Computed values

## NaMgAlI6 in P-1
r2SCAN meta-GGA results
magnetic moment per formula unit: 0.00 μB

## Bi2CoCuO6 in P21/m, No. 11
r²SCAN+U+rVV10 results
magnetic moment per formula unit: 0.00 μB

## F7KRb2V2 in I4/mmm, No. 139
r²SCAN+U results
magnetic moment per formula unit: 0.00 μB

## H6KMg2Rb in P4/mmm, No. 123
HSE06 hybrid DFT results
magnetic moment per formula unit: 0.00 μB

## CrGaO3 in R32, No. 155
DFT (PBEsol) results
magnetic moment per formula unit: 0.00 μB

## Na3NiO5Sb in C2/m, No. 12
r2SCAN meta-GGA results
remark: the magnetic order is undecided
magnetic moment per formula unit: 0.00 μB

## Mn2GaAlGe2 in P4mm
DFT-LDA results
remark: another spin order may be lower
magnetic moment per formula unit: 3.23 μB

## Ge2IrU in Immm, No. 71
r2SCAN meta-GGA results
remark: other calculations of this phase find no net moment
magnetic moment per formula unit: 2.31 μB

## As4CdIn2Si in I-42m, No. 121
r²SCAN+rVV10 results
magnetic moment per formula unit: 0.00 μB

## AsLuSe in P4/nmm, No. 129
r2SCAN meta-GGA results
magnetic moment per formula unit: 0.00 μB

## Fe3GaC in Pm-3m
r2SCAN meta-GGA results
remark: other calculations of this phase find no net moment
magnetic moment per formula unit: 6.03 μB

## O3-LiS2Ti
optB88-vdW results
remark: doubtful
magnetic moment per formula unit: 0.34 μB

## C3HgKN3 in P21, No. 4
r²SCAN+rVV10 results
magnetic moment per formula unit: 0.00 μB

## InPt2Sc2 in Immm, No. 71
r2SCAN meta-GGA results
magnetic moment per formula unit: 0.00 μB

## BaFeN2 in Cmce
r2SCAN meta-GGA results
magnetic moment per formula unit: 0.00 μB

## O9PrTa3 in P21/m, No. 11
r2SCAN meta-GGA results
remark: 4f moments left out
magnetic moment per formula unit: 0.00 μB

## CrHfN2 in P4/mmm, No. 123
DFT-LDA results
remark: another spin order may be lower
magnetic moment per formula unit: 2.77 μB

## CoNi2O6Te in R3, No. 146
DFT (PBEsol) results
remark: other calculations of this phase find no net moment
magnetic moment per formula unit: 3.00 μB

## Na5S4Sb in Cmc21, No. 36
r2SCAN meta-GGA results
magnetic moment per formula unit: 0.00 μB

## Fe4HfZr in F-43m, No. 216
PBEsol+SOC results
magnetic moment per formula unit: 6.42 μB

## CoSn in Pm-3m, No. 221
M06-SX results
remark: another spin order may be lower
magnetic moment per formula unit: 1.23 μB

## LiNiBr3 in R3c
r²SCAN+U+rVV10 results
magnetic moment per formula unit: 0.00 μB

## FeO4Sb in Cmmm, No. 65
r²SCAN+U results
magnetic moment per formula unit: 0.00 μB

## Li2AlB in F-43m
r2SCAN meta-GGA results
magnetic moment per formula unit: 0.00 μB